Ni3Pd3Ga2 (Pmmm) / DFT-PBEsol / calculated density 10.33 g/cm3 / average nearest-neighbor distance ⟨dNN⟩ 2.572 angstrom / a 3.612 angstrom / b 3.747 angstrom / unit cell dimension c 7.537 angstrom / ⟨d⟩ from the Pd site to its 12 NNs 2.634 angstrom